* geikielite (MgO3Ti) in R-3, -1.5% strain applied along the [0001] axis: B3PW91 calculated direct gap Eg,dir 5.628 eV; vs lab value: unstrained MgO3Ti (R-3): band gap 3.7 eV (298 K)